DFT results

Compound & Space group & Functional & Remark & Result \\
\hline
KVMoCl$_{6}$ & P1, #1 & r2SCAN+U+rVV10 & - & conventional cell volume 248.1 Å³; number of formula units Z 1 \\
CaCuZnAl & R3m & DFT-r2SCAN & - & unit-cell volume (hexagonal axes) 240.5 Å³; number of formula units Z 3 \\
CdHg2Te2Se & Cmc21 & Stillinger-Weber (force field) & - & volume of the unit cell (Z = 4) 760.5 Å³ \\
KCu$_{3}$ZnAs$_{2}$ & P2/m, #10 & DFT-r2SCAN & - & unit cell volume (Z = 2) 257.2 Å³; volume per atom 18.37 Å³ \\
zinc metasilicate (ZnSiO$_{3}$) & Pbcm, #57 & DFT-PBEsol & - & unit cell volume (40 atoms) 560.1 Å³ \\
SnSi$_{2}$C$_{3}$ & P3m1, #156 & revTPSS & - & volume of the unit cell 73.08 Å³; number of atoms in the cell 6; volume per atom 12.18 Å³ \\
Y$_{2}$PtPd & Fm$\bar{3}$m, #225 & PET-MAD-S 1.6 (machine-learned potential) & - & cell volume V 340.5 Å³; number of atoms in the cell 16 \\
LaSn$_{2}$ & Cmmm, #65 & DFT-r2SCAN & - & volume of the unit cell 356.4 Å³; number of formula units Z 4; volume per atom 29.70 Å³ \\
La$_{2}$SSe$_{2}$ & Immm, #71 & DFT-r2SCAN & - & unit cell volume (10 atoms) 337.8 Å³ \\
Ni$_{2}$InSb & Pmn2$_{1}$, #31 & DFT (LDA) & doubtful: it relaxed to a cell whose proportions differ from the given one's by over 8% & unit-cell volume 125.7 Å³; number of atoms in the cell 8; volume per atom 15.72 Å³ \\
K$_{2}$SrNp$_{2}$O$_{7}$ & I4/mmm, #139 & r2SCAN+U & - & unit-cell volume 409.7 Å³; number of formula units Z 2; volume per atom 17.07 Å³ \\
Sr$_{23}$MgHf$_{4}$O$_{32}$ & Amm2, #38 & r2SCAN0 & - & unit cell volume (120 atoms) 2036 Å³; volume per atom 16.97 Å³ \\